Computed values

crystal, space group, system, theory, remark, result
V₃GeSi₅, "I4mm, #107", same cell size and shape as W₃GeSi₅, MVS, -, density of states within about 0.2 eV of the Fermi level 0.390 states/eV per atom
TiCaSiO₅, "C2/c, #15", -, r²SCAN, -, highest polar longitudinal frequency 1009 cm-1
Co₄Hf₃P₄, "Immm, #71", -, r²SCAN, -, volume 13.0 Å³/atom
SrAs₃, "C2/m, #12", -, r²SCAN+rVV10+SOC, -, calculated band gap 0.00 eV
Zr2GaN, P63/mmc, -, r²SCAN, -, elastic constant (C11) 284 GPa; elastic constant (C12) 90.1 GPa; elastic constant (C13) 99.3 GPa; elastic constant (C33) 260 GPa; elastic constant (C44) 110 GPa
LaTaO4, P21/c, -, r²SCAN, -, mean Bader basin volume (La) 18.8 Å³; mean Bader basin volume (Ta) 9.2 Å³; mean Bader basin volume (O) 14.2 Å³
Bi₂Ac, "Cmcm, #63", -, r²SCAN+rVV10, -, net moment 0.00 μB/atom
Th₂Se₅, "Pbcn, #60", -, r²SCAN, -, electron mass (along a) 0.16 m_e; electron mass (along c) 0.16 m_e; electron mass (along b) 4.0 m_e
FrFeS2, C2/c, -, r²SCAN+rVV10 shifted to the HSE06 gap, -, refractive index at 589 nm (along b) 2.21; refractive index at 589 nm (perpendicular to the bc plane) 2.24; refractive index at 589 nm (along c) 2.59
SnCuSrLiSe₄, "I4̄, #82", -, r²SCAN+rVV10, -, density 4.95 g/cm³; energy above competing phases 45 meV/atom; cohesive energy 3.79 eV/atom
Ti₃Te₅, "P1̄, #2", "(011̄)-oriented surface, top layer half a plane of Ti, then 5 Te, Ti and 3 Ti", r²SCAN+rVV10, -, tensile surface stress averaged over directions 0.1 N/m
Ca₅NaGeAsO₂, "Pmma, #51", -, r²SCAN, -, energy of formation -1.81 eV/atom
Sc₂AsSb, "P4/mmm, #123", -, WC, -, density of states within about 0.2 eV of the Fermi level 0.144 states/eV per atom
NbRhCa₂O₆, "P2₁/c, #14", "(001)-oriented surface, top layer Ca₂O₂, then 2 O, from the bulk band edges", HSE06, -, surface ionization energy 4.26 eV
Ca₃S₂BrCl, "Cm, #8", -, DD-RSH-CAM+SOC, -, calculated smallest direct gap 5.734 eV
Fe₂MoB₄, "Immm, #71", -, r²SCAN, "metallic, and in good metals electrons carry most of the heat", bulk over shear modulus 1.35; longitudinal sound speed 8.54 km/s; transverse sound speed 5.21 km/s; mean sound speed 5.76 km/s; Debye temperature 844 K; minimum lattice thermal conductivity 2.6 W/(m K)
Ca₃Ge₂As₄, "P2₁/c, #14", "tin substituting for arsenic (Sn_As), 4e site (0.49, 0.2, 0.77)", r²SCAN with HSE06 band edges, -, emission width at 300 K (electron capture at charge 0) 0.24 eV
GaVTa, "Imma, #74", -0.5% (100) biaxial strain, PBEsol, -, "density of states within about 0.2 eV of the Fermi level 0.725 states/eV per atom; energy relative to the unstrained cell 0.823 meV/atom; mean in-plane stress, positive in tension -1.706 GPa"
BaAu2SiSe3S, P1, -, r²SCAN+rVV10, -, gap slope with pressure -159 meV/GPa; calculated gap slope with log volume 5.30 eV; calculated least direct gap slope with log volume 5.76 eV; hydrostatic bulk modulus 33.3 GPa
Al₃Sc(111) on an AlF₃(101̄0) (rhombohedral trifluoride structure) substrate, -, -, r²SCAN+rVV10, this method failed a lab check: a work of adhesion's change between two substrates, work of separation 0.80 J/m²; work of adhesion (at most twice the metal's surface energy) 0.80 J/m²; contact angle 118 degrees
Zn₄IrY, "F4̄3m, #216", -, r²SCAN, -, bulk modulus 133 GPa
IrPtRbO₆, "P312, #149", -, r²SCAN shifted to the HSE06 gap, -, refractive index at long wavelengths 3.08; electronic permittivity 9.46; refractive index at 589 nm 3.84; birefringence at long wavelengths 1.270; birefringence at 589 nm 2.134; onset of direct absorption at 1 per μm 1.36 eV
Pt₂CoZr₆, "Amm2, #38", -, r²SCAN, -, bulk modulus 133 GPa
MoTaZr₂C₄, "P2/m, #10", -, r²SCAN, -, volume 11.8 Å³/atom
Sc₅Sb₄Se, "I4/m, #87", same cell size and shape as Sc₅Sb₄Te, r²SCAN+SOC, -, density of states within about 0.2 eV of the Fermi level 0.278 states/eV per atom
NiLa₂As, "Pnma, #62", -, PBEsol+DMFT, -, calculated band gap 0.00 eV
Hg₃MgTe₄, "P4̄3m, #215", -, HSE06 + SOC, -, undoped Seebeck coefficient (300 K) -626 μV/K; undoped Seebeck coefficient (600 K) -302 μV/K; undoped Seebeck coefficient (900 K) -197 μV/K
ZnC₄N₂S₄O₈F₁₂, "P2₁/c, #14", "(100)-oriented surface, top layer F, then F", r²SCAN+rVV10, -, tensile surface stress averaged over directions 0.0 N/m
Ga₈Au₃Mg₃, "Immm, #71", -, r²SCAN, -, states at Fermi level with spin-orbit coupling 0.19 per eV per atom
Sr2CaBN3, P4/mmm, -, PET-OMAD-S (machine-learned potential), -, lowest optical phonon at the zone centre (negative if imaginary) 44.97 cm⁻¹
BiAgCs₂Br₆, "Fm3̄m, #225", -, r²SCAN, -, energy of formation -1.31 eV/atom
Al₂In₂As₃Sb, "R3m, #160", -, HSE06, -, calculated smallest direct gap 0.233 eV